DFT results

With r2SCAN+rVV10, we obtain for monolayer ZrS3 on HfTe2 a unrelaxed work of separation of 0.254 J/m², a spacing of 3.511 Å, a work function of the contact of 4.853 eV and a change of vacuum level on adding the sheet of 0.041 eV.
Calculations on monolayer WS2 on CoSi2(111) with r2SCAN+rVV10 yield a unrelaxed work of separation of 0.361 J/m², a spacing of 3.186 Å, a work function of the contact of 5.230 eV and a change of vacuum level on adding the sheet of -0.106 eV.
Calculations on single-layer TiS3 contacted by Al(111) with r2SCAN+rVV10 (remark: the sheet didn't stay whole) yield a unrelaxed work of separation of 1.575 J/m², a spacing of 2.391 Å and a work function of the contact of 4.063 eV.
Calculations on single-layer MoSe2 contacted by Cu(110) with r2SCAN+rVV10 yield a unrelaxed work of separation of 0.993 J/m², a spacing of 2.29 Å and a work function of the contact of 4.472 eV.
With r2SCAN+rVV10, we obtain for monolayer TiS3 on Rh(111) (remark: the sheet didn't stay whole) a unrelaxed work of separation of 2.853 J/m², a spacing of 2.158 Å, a work function of the contact of 5.261 eV and a change of vacuum level on adding the sheet of -0.289 eV.
With r2SCAN+rVV10, we obtain for monolayer InSe on Cr(100) (remark: the sheet didn't stay whole) a unrelaxed work of separation of 4.978 J/m², a spacing of 1.662 Å, a work function of the contact of 4.156 eV and a change of vacuum level on adding the sheet of 1.188 eV.
With r2SCAN+rVV10, we obtain for single-layer MoSSe (S side down) contacted by Mg(0001) a unrelaxed work of separation of 0.708 J/m², a spacing of 2.611 Å and a work function of the contact of 3.815 eV.
Calculations on single-layer Bi2Se3 contacted by Cr(110) with r2SCAN+rVV10 (remark: the sheet didn't stay whole) yield a unrelaxed work of separation of 4.831 J/m², a spacing of 1.882 Å, a work function of the contact of 4.943 eV and a change of vacuum level on adding the sheet of 0.029 eV.